DFT results

According to r²SCAN+U+rVV10, Fe<sub>2</sub>InCl<sub>8</sub> (Cm, monoclinic) has a formation energy of -1.1 eV/atom.

According to DFT-r2SCAN, Na<sub>4</sub>TiO<sub>4</sub> (P-1, triclinic) has a formation energy of -2.3 eV/atom.

According to DFT-r2SCAN, Mg<sub>4</sub>RhPd<sub>3</sub> (R-3m, rhombohedral) has a formation energy of -0.7 eV/atom.

At the DFT-r2SCAN level, NbW<sub>2</sub> (Fmmm, orthorhombic) shows a formation energy of 0.0 eV/atom.

At the DFT-r2SCAN level, CeAcBeN<sub>3</sub> (P2<sub>1</sub>/m, monoclinic) shows a formation energy of -1.4 eV/atom.

According to DFT-r2SCAN, CaMgGa<sub>2</sub>Al<sub>2</sub> (P-3m1, trigonal) has a formation energy of -0.3 eV/atom.

According to MACE-MPA-0 (machine-learned potential), HfZr2MoN4 (C2) has a formation energy of -1.4 eV/atom.

According to PET-OMAD-S (machine-learned potential), Ga<sub>3</sub>B<sub>3</sub>P<sub>2</sub>Sb<sub>4</sub> (Cm, monoclinic) has a formation energy of 0.1 eV/atom.

At the r²SCANh level, Sr<sub>32</sub>Ge<sub>8</sub>N<sub>31</sub>Cl (P1, triclinic) shows a formation energy of -0.8 eV/atom.

According to DFT-r2SCAN, Y<sub>5</sub>MgAl<sub>4</sub> (P4/mmm, tetragonal) has a formation energy of -0.4 eV/atom.

At the DFT-r2SCAN level, Li<sub>2</sub>AcAlS<sub>4</sub> (P3<sub>1</sub>21, trigonal) shows a formation energy of -1.8 eV/atom.

According to r²SCAN+rVV10, Ba<sub>2</sub>MnHfSe<sub>5</sub> (Cmc2<sub>1</sub>, orthorhombic) has a formation energy of -1.8 eV/atom.

At the DFT-r2SCAN level, Sc<sub>2</sub>Au<sub>3</sub> (I4/mmm, tetragonal) shows a formation energy of -0.9 eV/atom.

At the DFT-r2SCAN level, CaBiTiO<sub>5</sub> (P2<sub>1</sub>/c, monoclinic) shows a formation energy of -2.4 eV/atom.

According to DFT-r2SCAN, Hf3ZnN (Pm-3m) has a formation energy of -0.8 eV/atom.

Experimentally, CuAl (η2, C2/m) has a formation enthalpy of -39.9 kJ/mol. At the N12 level, CuAl (Pm-3m, cubic) shows a formation energy of -0.1 eV/atom.

Experiment gives Pd4S (P-421c) a formation enthalpy of -67 kJ/mol, or -0.139 eV/atom (298 K). At the DFT-HSE06 level, Pd<sub>4</sub>S (P-42<sub>1</sub>c, tetragonal) shows a formation energy of -0.3 eV/atom.

According to DFT-r2SCAN, La3Mg (I4/mmm) has a formation energy of 0.0 eV/atom.

At the DFT-PBEsol level, Cs<sub>3</sub>CuF<sub>6</sub> (P-1, triclinic) shows a formation energy of -2.3 eV/atom.

When Tl2O3 (Ia-3) is measured, the formation enthalpy is -390.6 kJ/mol, or -0.8097 eV/atom (298 K). According to DFT-r2SCAN, Tl2O3 (Ia-3) has a formation energy of -0.8 eV/atom.

At the MS0 level, PtCdAg<sub>2</sub> (P4mm, tetragonal) shows a formation energy of -0.1 eV/atom.

According to DFT-r2SCAN, Sr<sub>2</sub>Cu<sub>2</sub>TeO<sub>6</sub>Br<sub>2</sub> (P2<sub>1</sub>/c, monoclinic) has a formation energy of -1.7 eV/atom.

At the PET-MAD-S 1.6 (machine-learned potential) level, Ti<sub>2</sub>Ru<sub>3</sub>PtAl<sub>2</sub> (I-4m2, tetragonal) shows a formation energy of -1.0 eV/atom.

At the DFT-r2SCAN level, Ti<sub>4</sub>WRu<sub>3</sub> (P4/mmm, tetragonal) shows a formation energy of -0.6 eV/atom.

According to DFT-r2SCAN, Nb<sub>2</sub>InN (P6<sub>3</sub>/mmc, hexagonal) has a formation energy of -0.7 eV/atom.

At the DFT-r2SCAN level, Sr2Pb7O16 (R-3) shows a formation energy of -1.4 eV/atom.

According to DFT-r2SCAN, Ca3LaAl8 (P3m1) has a formation energy of -0.4 eV/atom.

According to r²SCAN+rVV10, Ag<sub>2</sub>TeO<sub>2</sub> (P321, trigonal) has a formation energy of -0.5 eV/atom.

According to r²SCAN+U, K2UTaO6 (Fm-3m) has a formation energy of -3.1 eV/atom.

According to DFT-r2SCAN, NiAgIn (Imma, orthorhombic) has a formation energy of 0.0 eV/atom.

At the r²SCAN+rVV10 level, BeHCl (Cmc2<sub>1</sub>, orthorhombic) shows a formation energy of -0.9 eV/atom.

According to DFT-r2SCAN, Sc<sub>7</sub>Au<sub>3</sub>N<sub>2</sub> (Cmmm, orthorhombic) has a formation energy of -1.2 eV/atom.